Simulation summary

Crystal  Space group  Functional  Remark  Result
ordered W0.5Mo0.5  No. 12  r²SCAN  -  ε2 at 3 eV excluding the intraband (Drude) term 24; ε2 at 5 eV excluding the intraband (Drude) term 26
ordered HfSe1.5S0.5  No. 31  r2SCAN+rVV10  -  √⟨u²⟩ per Cartesian component for Hf at 298 K 0.094 Å; √⟨u²⟩ per Cartesian component for Se at 298 K 0.089 Å; √⟨u²⟩ per Cartesian component for S at 298 K 0.089 Å
ZnSnAsP  No. 160  r2SCAN + SOC  The undoped crystal's own electrons and holes change the coefficient by 10 μV/K or more up to 10¹⁹ per cm³ at 600 K and up to 10¹⁹ at 900 K, and the second set's often at heavier doping and lower temperature too. Those values, of which some even have their sign reversed, hang on the gap, and on giving electrons and holes the same relaxation time. r2SCAN usually makes a gap too narrow. HSE06 gives these bands a gap of 0.57 eV  Seebeck tensor component Saa at 300 K without doping -202 uV/K; Seebeck tensor component Saa at 600 K without doping -104 uV/K; Seebeck tensor component Saa at 900 K without doping -85 uV/K; thermopower S (undoped, c direction, 300 K) -345 uV/K; thermopower S (undoped, c direction, 600 K) -268 uV/K; thermopower S (undoped, c direction, 900 K) -268 uV/K
MgAl2Se4  No. 111  r2SCAN+rVV10  -  electron effective mass mn* (density of states) 0.26 m₀; conduction band effective density of states Nc at 300 K 3.3e+18 cm⁻³; E_CB2 − E_CB1 0.14 eV; hole mass 1.3 m₀; valence-band density-of-states effective mass 5.2 m₀; effective density of states for holes at T = 300 K 3e+20 cm⁻³
In3AsTeSe2  No. 8  HSE06 + SOC  -  thermoelectric power of the undoped crystal along its lowest-resistivity direction at 600 K -331 uV/K; thermoelectric power of the undoped crystal along its lowest-resistivity direction at 900 K -242 uV/K; 600 K undoped thermopower along the axis of second-highest σ -802 uV/K; 900 K undoped thermopower along the axis of second-highest σ -569 uV/K; S (undoped, third-best conducting axis, 600 K) -929 uV/K; S (undoped, third-best conducting axis, 900 K) -631 uV/K
KInCl3  No. 147  r2SCAN+rVV10  -  E_f -1.76 eV atom⁻¹
Zr3TiVN5  No. 44  r²SCAN  not the ground state  cell parameter a 3.174 Å; unit-cell edge length b 4.467 Å; c 15.75 Å; density ρ 6.582 g/cm3; mean nearest-neighbour (NN) spacing 2.214 Å; separation of the closest pair of atoms 2.196 Å
Ga7AlP8  F-43m  r²SCAN  -  ⟨ħω_LO⟩ 50 meV